First-principles data

formula & symmetry & theory & result \\
\hline
GaNi$_{14}$Ru & Amm2 & DFT-r2SCAN & average Bader volume of Ni 10.8 Å³; average Bader volume of Ru 14.1 Å³; average Bader volume of Ga 10.6 Å³ \\
Cu$_{3}$LaSi & P4mm & MACE-MPA-0 (machine-learned potential) & lowest zone-center optical phonon frequency (negative if imaginary) 58.45 cm-1 \\